Formula; Space group; Theory; Result
In5Ga2AsSb6; R3m; HSE03; volume of the conventional unit cell (hexagonal axes, Z = 3) 1367 Å³
monoclinic CoAsP; P2_1, #4; r2SCAN; volume of the conventional unit cell (12 atoms) 169.3 Å³